DFT results

half-Heusler ScPtSb by r2SCAN+rVV10 → magnetic moment 0.00 μB per formula unit
Cs2Zr2O5 (space group C2/m) by r2SCAN+rVV10 → magnetic moment 0.00 μB per formula unit
LaZrTaO6 (space group P312) by PBE+D3 → magnetic moment 0.00 μB per formula unit
SbAs3O9 (space group P21/c) by HSEsol → magnetic moment 0.00 μB per formula unit
Ir5Ni7 (space group P3m1) by DFT-PBEsol (remark: doubtful; another spin order may be lower) → magnetic moment 0.77 μB per formula unit
HgCr2Se4 (space group Imma) by DFT (r2SCAN) → magnetic moment 6.00 μB per formula unit
LiCo3O5 (space group Cm) by r2SCAN+U → magnetic moment 0.00 μB per formula unit
Ta48Ge15Sb (space group P1) by DFT-PBEsol → magnetic moment 0.00 μB per formula unit
Co3Cu (space group P63/mmc) by SCAN+rVV10 → magnetic moment 5.58 μB per formula unit
KMgAs (space group P4/nmm) by DFT (r2SCAN) → magnetic moment 0.00 μB per formula unit
MnCrGa2 (space group Fm-3m) by DFT (LDA) (remark: another spin order may be lower) → magnetic moment 4.05 μB per formula unit
LiMnF3 (space group Pc) by r2SCAN+U → magnetic moment 0.00 μB per formula unit